Computed values

crystal & symmetry & method & result \\
\hline
hcp Tm & P63/mmc & vdW-DF-cx & unit cell volume 57.74 Å³; number of atoms in the cell 2 \\
Al$_4$NPAs$_2$ & No. 115 & DFT (r2SCAN) & volume of the conventional unit cell (8 atoms) 146.9 Å³; volume per atom 18.36 Å³ \\
K$_2$Pd$_3$Te$_4$ (potassium palladium telluride) & No. 69 & DFT (r2SCAN) & cell volume V (Z = 4) 1100 Å³ \\
ZrNiIr & P63/mmc & DFT (r2SCAN) & conventional cell volume 89.76 Å³; number of formula units Z 2 \\
MoRuSi & P-6m2 & hybrid DFT (HSE06) & volume of the conventional unit cell (Z = 1) 41.01 Å³ \\
TiTaC2 & P-3m1 & hybrid DFT (HSE06) & volume of the unit cell 126.3 Å³; number of formula units Z 3 \\
CaCu$_2$Si$_2$ (calcium copper silicide) & No. 69 & PET-OMAD-S (machine-learned potential) & cell volume 314.2 Å³; number of formula units Z 4; volume per atom 15.71 Å³ \\
intermetallic TaRu$_3$ & No. 194 & DFT (PBEsol) & unit cell volume 114.6 Å³; number of atoms in the cell 8; volume per atom 14.33 Å³ \\
Cs$_2$SrSnCl$_6$ (cesium strontium tin chloride) & No. 225 & DFT (PBEsol) & volume of the unit cell (Z = 4) 1387 Å³; volume per atom 34.68 Å³ \\
intermetallic Sr$_2$Pd$_2$Ga & No. 43 & DFT (PBEsol) & conventional cell volume 941.4 Å³; number of atoms in the cell 40 \\
NbWCo6 & P-6m2 & PET-OMat-S (machine-learned potential) & unit cell volume (Z = 1) 94.25 Å³ \\
caesium hexafluorohafnate & No. 164 & DFT-LDA & unit-cell volume 158.8 Å³; number of atoms in the cell 9; volume per atom 17.64 Å³ \\